DFT results

crystal & space group & method & result \\
\hline
monoclinic Mn$_{2}$O(BO$_{3}$) & P2$_{1}$/c & r2SCAN+U & unit cell volume 288.7 Å³; number of formula units Z 4 \\
cubic MgHfPb$_{2}$O$_{6}$ & F-43m & GAM & cell volume V (Z = 4) 589.4 Å³; volume per atom 14.73 Å³ \\
rhombohedral ordered AlAs$_{0.5}$P$_{0.5}$ & R3m & DFT (PBE) & conventional cell volume (hexagonal axes) 533.0 Å³; number of atoms in the cell 24 \\
orthorhombic HfSc$_{3}$Co$_{2}$ & Fmm2 & DFT (PBEsol) & unit-cell volume (Z = 4) 425.2 Å³ \\
rhombohedral Cu$_{5}$Ga$_{2}$Al$_{3}$O$_{10}$ & R-3m & DFT (r2SCAN) & volume of the conventional unit cell (hexagonal axes, 60 atoms) 618.0 Å³ \\
tetragonal ordered Si$_{0.5}$Ge$_{0.5}$ & I-4m2 & DFT (PBEsol) & volume of the unit cell 66.87 Å³; number of atoms in the cell 4; volume per atom 16.72 Å³ \\
rhombohedral CaPd$_{3}$PbS$_{2}$ & R-3m & DFT (r2SCAN) & cell volume (hexagonal axes, Z = 3) 436.2 Å³; volume per atom 20.77 Å³ \\
tetragonal PbZrO$_{3}$ & P4mm & LAK & volume of the unit cell (Z = 1) 75.64 Å³; volume per atom 15.13 Å³ \\
trigonal ZrSe$_{2}$ & P-3m1 & DFT (LDA) & cell volume V (Z = 1) 70.08 Å³ \\
monoclinic Na$_{2}$Np$_{2}$O$_{7}$ & P2$_{1}$/c & DFT (r2SCAN) & volume of the conventional unit cell 316.6 Å³; number of atoms in the cell 22 \\
orthorhombic CsDyCdSe$_{3}$ & Cmcm & r2SCAN+D4 & cell volume (24 atoms) 753.8 Å³; volume per atom 31.41 Å³ \\
monoclinic PdCrSe$_{3}$ & P2$_{1}$/c & r2SCAN+rVV10 & volume of the unit cell (Z = 4) 384.0 Å³ \\
Ag3In3BiSb & Pm & PET-MAD-S 1.6 (machine-learned potential) & unit cell volume (Z = 1) 196.7 Å³ \\
monoclinic TlTeO$_{3}$F & P2$_{1}$/m & DFT (r2SCAN) & unit cell volume (12 atoms) 205.1 Å³ \\
orthorhombic Hf$_{2}$PtAl$_{3}$ & Cmmm & DFT (PBEsol) & conventional cell volume 203.2 Å³; number of atoms in the cell 12; volume per atom 16.93 Å³ \\
trigonal In$_{4}$Al$_{2}$PSb$_{5}$ & P3m1 & DFT (PBEsol) & cell volume (12 atoms) 373.5 Å³ \\
tetragonal Ni$_{6}$CuAgGa$_{4}$ & I4/mmm & DFT (PBEsol) & unit cell volume 287.1 Å³; number of atoms in the cell 24 \\
hexagonal Rb$_{2}$PuCl$_{6}$ & P6$_{3}$mc & r2SCAN+rVV10 & unit-cell volume (Z = 2) 533.7 Å³; volume per atom 29.65 Å³ \\
B1 ScN & - & SevenNet-0 (machine-learned potential) & unit cell volume 91.88 Å³; number of formula units Z 4 \\
tetragonal BaMnGe & P4/nmm & DFT (r2SCAN) & unit cell volume 161.7 Å³; number of atoms in the cell 6; volume per atom 26.95 Å³ \\
monoclinic (NH$_{2}$S$_{2}$Cl)$_{2}$(S$_{2}$Cl$_{2}$)(Cl$_{2}$)$_{2}$ & C2 & r2SCAN+D4 & unit cell volume 906.0 Å³; number of atoms in the cell 40 \\
tetragonal NaScPd$_{2}$ & P4/mmm & DFT (PBE) & volume of the unit cell (Z = 1) 77.02 Å³ \\
trigonal Cs$_{2}$La(N$_{3}$)Te$_{2}$ & P-3m1 & DFT (r2SCAN) & unit cell volume 287.0 Å³; number of formula units Z 1; volume per atom 35.87 Å³ \\
monoclinic Zr$_{5}$Mo & C2/m & DFT (r2SCAN) & cell volume 261.9 Å³; number of formula units Z 2 \\